Calculated properties

r²SCAN+rVV10 run on monoclinic ordered Cs₀.₅K₁.₅InCl₃ in C2/m finished: In quadrupolar coupling magnitude = 37.8 MHz, position of the highest-frequency peak in the indium NQR spectrum = 6.27 MHz
r2SCAN run on tetragonal BaPdZn₆ in P4/mmm finished: Pd quadrupolar coupling magnitude = 31.1 MHz, position of the highest-frequency peak in the palladium NQR spectrum = 9.33 MHz
r2SCAN run on tetragonal BaLa₂F₈ in P4/mmm finished: La quadrupolar coupling magnitude = 32.5 MHz, position of the highest-frequency peak in the lanthanum NQR spectrum = 6.51 MHz, principal component of the electric field gradient at the fluorine site = -2.30 ×10²¹ V/m², η of the EFG at F = 0.62
r2SCAN run on monoclinic ordered K₁.₅Na₀.₅TcO₄ in C2/m finished: Tc quadrupolar coupling magnitude = 41.8 MHz, position of the highest-frequency peak in the technetium NQR spectrum = 6.93 MHz
r2SCAN run on CuMnRhSe4 in Imma finished: Mn quadrupolar coupling magnitude = 5.07 MHz, position of the highest-frequency peak in the manganese NQR spectrum = 1.49 MHz, principal component of the electric field gradient at the rhodium site = -2.16 ×10²¹ V/m², η of the EFG at Rh = 0.38
r2SCAN run on tetragonal Ru₂MnAl in P4/mmm finished: Mn quadrupolar coupling magnitude = 2.90 MHz, position of the highest-frequency peak in the manganese NQR spectrum = 0.869 MHz, principal component of the electric field gradient at the aluminum site = 0.34 ×10²¹ V/m², η of the EFG at Al = 0.00, Al quadrupolar coupling magnitude = 1.21 MHz, position of the highest-frequency peak in the aluminum NQR spectrum = 0.362 MHz
r2SCAN run on hexagonal LaVSn₃ in P6₃/mmc finished: V quadrupolar coupling magnitude = 1.82 MHz, position of the highest-frequency peak in the vanadium NQR spectrum = 0.390 MHz, principal component of the electric field gradient at the tin site = 6.09 ×10²¹ V/m², η of the EFG at Sn = 0.47
r2SCAN run on monoclinic Sr₃Ca₂Zn₂ in C2/m finished: Zn quadrupolar coupling magnitude = 7.35 MHz, position of the highest-frequency peak in the zinc NQR spectrum = 2.14 MHz
r2SCAN run on hexagonal Mg₃Ni₂IrIn₃ in P-62m finished: Ni quadrupolar coupling magnitude = 6.73 MHz, position of the highest-frequency peak in the nickel NQR spectrum = 3.37 MHz, principal component of the electric field gradient at the indium site = 6.39 ×10²¹ V/m², η of the EFG at In = 0.36, In quadrupolar coupling magnitude = 119 MHz, position of the highest-frequency peak in the indium NQR spectrum = 19.7 MHz
r2SCAN run on orthorhombic SrLaCuGe₃ in Fmmm finished: La quadrupolar coupling magnitude = 5.83 MHz, position of the highest-frequency peak in the lanthanum NQR spectrum = 1.15 MHz, principal component of the electric field gradient at the copper site = 3.54 ×10²¹ V/m², η of the EFG at Cu = 0.16, Cu quadrupolar coupling magnitude = 18.9 MHz, position of the highest-frequency peak in the copper NQR spectrum = 9.47 MHz